CrSiTe3 (space group No. 148) was studied in r²SCAN+rVV10, where its energy barrier for interlayer sliding equals 1.58 meV/Å^2 and its sliding energy barrier (higher value if there are two interlayer gaps) equals 1.58 meV/Å^2.
Within r²SCAN+U+rVV10, MnGeBr4 (space group No. 12) is found to have an energy barrier for interlayer sliding of 1.03 meV/Å^2 and a sliding energy barrier (higher value if there are two interlayer gaps) of 1.03 meV/Å^2.
Within optB86b-vdW, Sn2O3 (space group No. 14) is found to have an energy barrier for interlayer sliding of 9.91 meV/Å^2.
NbCrSe5 (space group No. 11) was studied in r²SCAN+rVV10, where its energy barrier for interlayer sliding equals 5.27 meV/Å^2 and its sliding energy barrier (higher value if there are two interlayer gaps) equals 5.27 meV/Å^2.
Within r²SCAN+D4, ErSeI (space group No. 59) is found to have an energy barrier for interlayer sliding of 3.34 meV/Å^2 and a sliding energy barrier (higher value if there are two interlayer gaps) of 3.34 meV/Å^2.
Ho2SeI2 (space group No. 166) was studied in r²SCAN+D4, where its energy barrier for interlayer sliding equals 0.87 meV/Å^2 and its sliding energy barrier (higher value if there are two interlayer gaps) equals 0.87 meV/Å^2.
GaBa (space group No. 166) was studied in r²SCAN+rVV10, where its energy barrier for interlayer sliding equals 0.38 meV/Å^2 and its sliding energy barrier (higher value if there are two interlayer gaps) equals 0.38 meV/Å^2.
Within r²SCAN+rVV10, ZrCl2 (space group No. 194) is found to have an energy barrier for interlayer sliding of 1.13 meV/Å^2.
Within r²SCAN+D4, Ge3AsTe6 (space group P21/m) is found to have an energy barrier for interlayer sliding of 12.32 meV/Å^2 and a sliding energy barrier (higher value if there are two interlayer gaps) of 12.32 meV/Å^2.
Within r²SCAN+rVV10, BiSn (space group No. 194) is found to have an energy barrier for interlayer sliding of 4.68 meV/Å^2 and a sliding energy barrier (higher value if there are two interlayer gaps) of 4.68 meV/Å^2.
VAgI3 (space group No. 148) was studied in r²SCAN+U+rVV10, where its energy barrier for interlayer sliding equals 1.49 meV/Å^2.
CrCl2 (space group C2/m) was studied in r²SCAN+U+rVV10, where its energy barrier for interlayer sliding equals 0.92 meV/Å^2.